Rb3Lu(AsO4)2 (space group No. 164) / r2SCAN with spin–orbit coupling / energy separation of the spin-split valence bands: 0.00 meV / linear-in-k valence-band spin-splitting parameter: 0.00 eV Å / spin splitting Δ_CB: 0.00 meV / SOC-induced spin-splitting parameter α (conduction band): 0.00 eV Å
NaNbO3 (space group Pmn21) / r2SCAN with spin–orbit coupling / energy separation of the spin-split valence bands: 0.00 meV / spin splitting Δ_CB: 0.00 meV / SOC-induced spin-splitting parameter α (conduction band): 0.06 eV Å
Na6CaI8 (space group No. 225) / r2SCAN with spin–orbit coupling / energy separation of the spin-split valence bands: 0.00 meV / linear-in-k valence-band spin-splitting parameter: 0.00 eV Å / spin splitting Δ_CB: 0.00 meV / SOC-induced spin-splitting parameter α (conduction band): 0.00 eV Å
Fr2KInCl6 (space group No. 225) / r2SCAN with spin–orbit coupling / energy separation of the spin-split valence bands: 0.00 meV / linear-in-k valence-band spin-splitting parameter: 0.00 eV Å / spin splitting Δ_CB: 0.00 meV / SOC-induced spin-splitting parameter α (conduction band): 0.00 eV Å
YInTeSe (space group No. 160) / r2SCAN with spin–orbit coupling / energy separation of the spin-split valence bands: 0.00 meV / linear-in-k valence-band spin-splitting parameter: 0.10 eV Å / spin splitting Δ_CB: 0.00 meV / SOC-induced spin-splitting parameter α (conduction band): 0.06 eV Å
α-ammonium dinitramide ((NH4)(N3O4)) / r2SCAN with spin–orbit coupling / energy separation of the spin-split valence bands: 0.00 meV / linear-in-k valence-band spin-splitting parameter: 0.00 eV Å / spin splitting Δ_CB: 0.00 meV / SOC-induced spin-splitting parameter α (conduction band): 0.00 eV Å
C2H3ClOS (space group No. 62) / r2SCAN with spin–orbit coupling / energy separation of the spin-split valence bands: 0.00 meV / linear-in-k valence-band spin-splitting parameter: 0.00 eV Å / spin splitting Δ_CB: 0.00 meV / SOC-induced spin-splitting parameter α (conduction band): 0.00 eV Å
CsCaYF6 (space group Imma) / r2SCAN with spin–orbit coupling / energy separation of the spin-split valence bands: 0.00 meV / linear-in-k valence-band spin-splitting parameter: 0.00 eV Å / spin splitting Δ_CB: 0.00 meV / SOC-induced spin-splitting parameter α (conduction band): 0.00 eV Å